Compound	Space group	Case	Method	Result	lab value
Sc3TiNi4	P4/mmm, no. 123	-	r2SCAN	crystallographic density D_x 5.76 g/cm³; energy above the lowest-energy combination of other phases 23 meV atom⁻¹; cohesion energy 4.86 eV per atom; Fermi-level density of states 0.64 per eV per atom	-
HoPtAs	P6_3/mmc, no. 194	-	r2SCAN	average Bader charge of Ho 1.78 e; average Bader charge of Pt -1.15 e; average Bader charge of As -0.63 e	-
In2AlP3	I-4m2, no. 119	-	r2SCAN	1D u_rms(In) at 0 K 0.040 angstrom; 1D u_rms(Al) at 0 K 0.052 angstrom; 1D u_rms(P) at 0 K 0.049 angstrom	-
Li13Si4	Pbam, no. 55	-	r2SCAN	K_0 33 GPa	-
InIrS	Pmn21	-	r2SCAN	ΔE(VB1–VB2) 0.00 eV	-
MgZnS2	P-4m2, no. 115	-0.75% biaxial strain in the (001) plane	SCAN	E(ε) − E(0) 0.763 meV atom⁻¹; mean biaxial stress (tension positive) -0.680 GPa	-
PbTe	P6_3/mmc, no. 194	-	r2SCAN	calculated electronic band gap 0.4 eV	PbTe (cubic, Fm-3m): band gap = 0.29 eV (300 K)
mullite-type Bi2Ga4O9	-	-	r2SCAN	percent change in lattice parameter a per 1% change in volume 0.44; axial strain ε_b (%) at a volume strain of 1% 0.31; relative change in cell parameter c (%) for a relative volume change of 1% 0.25	-